Calculated properties

monoclinic RbKFe₂I₈ (rubidium potassium iron iodide) (C2/m) by r2SCAN+U+rVV10 → ΔE_hull 96 meV per atom, ρ 3.90 g/cc, formation energy per atom including spin-orbit coupling -0.693 eV atom⁻¹